r2SCAN gives AlCo$_2$Ta$_2$Sb in I$\bar{4}$2d a hole Frohlich coupling of 0.288, a hole polaron binding of 11 meV, a hole polaron mass of 0.77 m_e and a mean longitudinal polar phonon of 40 meV.
r2SCAN+rVV10 and r2SCAN predicts that HfI$_4$ in C2/c has a hole Frohlich coupling of 2.56, a hole polaron binding of 45 meV, a hole polaron mass of 3.5 m_e and a mean longitudinal polar phonon of 17 meV.
r2SCAN+rVV10 and r2SCAN predicts that BaSrCa2Te4 in P2/m has a hole Frohlich coupling of 1.44, a hole polaron binding of 33 meV, a hole polaron mass of 0.59 m_e and a mean longitudinal polar phonon of 23 meV.